Rh3SbTe3 [Cm] was studied in r²SCAN, where its volume of the unit cell equals 304.9 Å³, its number of formula units Z equals 2 and its volume per atom equals 21.78 Å³. Within PET-OMAD-S (machine-learned potential), RuAl2 [I4/mmm] is found to have a volume of the unit cell (6 atoms) of 81.96 Å³. Ti7CrN8 [P-3m1] was studied in PBEsol, where its volume of the unit cell (16 atoms) equals 151.0 Å³. InGa2N3 [P3m1] was studied in HSE06, where its volume of the unit cell equals 152.4 Å³, its number of atoms in the cell equals 12 and its volume per atom equals 12.70 Å³. Cs2MnSnCl6 [P4/mmm] was studied in r²SCAN+rVV10, where its volume of the unit cell (Z = 1) equals 300.4 Å³. Cu2CdI4 [P-42m] was studied in GFN1-xTB (tight binding), where its volume of the unit cell (7 atoms) equals 238.2 Å³. Ba2La5Cu12 [P6/mmm] was studied in r²SCAN, where its volume of the unit cell equals 451.4 Å³ and its number of formula units Z equals 1. Within MACE-MPA-0+D3(BJ) (machine-learned potential), YAu3O6 [C2/m] is found to have a volume of the unit cell of 281.8 Å³, a number of formula units Z of 2 and a volume per atom of 14.09 Å³.